DFT results

| Compound | Space group | System | Functional | Result |
|---|---|---|---|---|
| Sr2CuP2 | C2/m, monoclinic | - | HSE06 | theoretical lowest direct bandgap 0.53 eV; theoretical E_g^SOC 0.38 eV; theoretical lowest direct energy gap with spin–orbit effects 0.53 eV |
| NaLiGeF6 | P312, trigonal | - | HSE06 | theoretical lowest direct bandgap 9.04 eV; theoretical E_g^SOC 8.89 eV |
| LaY2TaO7 | Cmcm | - | HSE06 | theoretical lowest direct bandgap 5.58 eV; theoretical E_g^SOC 5.24 eV |
| La2MgTiO6 | P21/c, monoclinic | single point on the r2SCAN geometry | PBE0 | theoretical lowest direct bandgap 5.70 eV |